{"formula": "V2LuYSe8", "sg": "I-4, no. 82", "xc": "DFT (PBEsol)", "unit cell volume [Å³]": 571.9, "number of formula units Z": 2, "volume per atom [Å³]": 23.83}
{"formula": "SnGeSi4O12", "sg": "C222, no. 21", "xc": "DFT (PBEsol)", "volume of the unit cell (Z = 2) [Å³]": 553.9}